First-principles data

1. MgFeRuP2 [No. 119]: DFT-r2SCAN bulk resistivity times mean free path along the axis where the product is largest 24.6 ×10⁻¹⁶ Ω m²
2. IrAl4Ge [I41/amd]: DFT-r2SCAN bulk resistivity times mean free path along the axis where the product is largest 17.5 ×10⁻¹⁶ Ω m²